Computed values

Al0.375Ga0.625As/AlAs on GaAs(001) was studied in HSE06+SOC, where its conduction band step from Al0.375Ga0.625As to AlAs equals -0.210 eV, its valence band step from AlAs to Al0.375Ga0.625As equals 0.369 eV, its calculated bandgap of Al0.375Ga0.625As equals 1.81 eV and its calculated bandgap of AlAs equals 1.97 eV.

tetragonal Gd2BiO2 [#139] (biaxial ε_∥ = -2%, (001) plane) was studied in CHGNet 0.3.0 (machine-learned potential), where its min. optical phonon freq. at Γ (imag. as negative) equals 41.43 cm⁻¹.

Within hybrid DFT (HSE06), trigonal YCu3S3 [#162] is found to have a clamped-ion dielectric permittivity ε(∞) of 7.49, a refraction index of 2.74, an optical anisotropy Δn of 0.142, a normal-incidence reflectivity from ε_∞ of 0.216 and a high-frequency polarizability α_∞ of 19.9 Å³ per formula unit.

Within vdW-DF3-opt2, tetragonal ordered K2Te0.5Se0.5 [#123] is found to have a min. optical phonon freq. at Γ (imag. as negative) of 66.07 cm⁻¹.

Within r2SCAN+DMFT at 600 K with a fixed double counting, cubic MnCo [#221] is found to have a thermoelectric power factor S²σ of the paramagnetic phase at 600 K from DMFT of 3.6 μW/(cm K²).

Within r2SCAN+rVV10, trigonal TlPbInBr6 [#163] is found to have an effective mass of electrons of 1.60 m_e.

delafossite CuFeO2 was studied in r2SCAN+U+rVV10, where its noncollinear stabilization energy relative to the most stable collinear configuration equals 0.0 meV per magnetic atom, its energy gain of noncollinear order at fixed geometry equals 0.0 meV per magnetic atom, its noncoplanar energy gain ΔE vs. the lowest collinear or coplanar spin arrangement equals 0.0 meV per magnetic atom, its stabilisation energy of the lowest-energy order found (collinear or non-collinear) with respect to the candidate's own magnetic order equals 0.0 meV per magnetic atom, its net magnetisation per magnetic atom with non-collinear spins allowed equals 0.00 Bohr magnetons and its μ₀M (noncollinearity allowed) equals 0.00 T.

Within hybrid DFT (HSE06), a chemically disordered alloy of Ba4Nb0.75Ta1.25O9 [#176] is found to have an energy gap to the conduction band edge at the Γ point of 5.58 eV.